Computed values

- AgCu3Cl4 [#215]: r²SCAN+rVV10 unit cell volume 163.9 Å³, number of formula units Z 1
- Sr2VCl6 [#14]: r²SCAN+U+rVV10 unit cell volume (18 atoms) 443.7 Å³, volume per atom 24.65 Å³
- Ge6SSe3Te2 [#6]: DFT (LDA) unit cell volume (Z = 1) 269.9 Å³
- HfTa2 [P-6m2]: rev-vdW-DF2 unit cell volume 57.65 Å³, number of formula units Z 1
- MgNbO3 [#221]: CHGNet 0.3.0 (machine-learned potential) unit cell volume 65.51 Å³, number of atoms in the cell 5
- LiBSe2 [R3m]: DFT-PBE unit cell volume (hexagonal axes) 222.5 Å³, number of atoms in the cell 12, volume per atom 18.55 Å³
- GaAlP2 [#160]: PBE+D3(BJ) unit cell volume (hexagonal axes) 242.6 Å³, number of formula units Z 3
- PaPuS4 [#123]: DFT (r2SCAN) unit cell volume (Z = 1) 138.1 Å³
- K2NiF4-type Sr2ZrO4: rigid-ion Morse (force field) unit cell volume 221.7 Å³, number of formula units Z 2
- La3Pd2Zn2Ge4 [#71]: DFT (r2SCAN) unit cell volume (Z = 2) 471.7 Å³, volume per atom 21.44 Å³
- Sr2IrCd [Cm]: DFT-PBEsol unit cell volume (8 atoms) 273.7 Å³, volume per atom 34.21 Å³
- Cd3Zn5S5Se3 [#8]: SevenNet-0 (machine-learned potential) unit cell volume 755.5 Å³, number of formula units Z 2